r2SCAN+DMFT at 600 K with no U on the anions predicts that Nb2VO4 (Pnnm) (double counting: following, bands: r2scan, kelvin: 600, wavelength: 633) has a calculated paramagnetic bandgap E_g in the dynamical mean-field theory optics calculation of 1.4 eV, a 633 nm optical reflectivity within DMFT of 33 %, a DMFT-calculated linear absorption coefficient for 633 nm light of 13.9 per μm, a photon energy at which an insulator's DMFT absorption coefficient reaches 5 μm⁻¹ of 1.5 eV and a solar-weighted absorptance of the 200-nm-thick insulator film from dynamical mean-field theory of 60 %.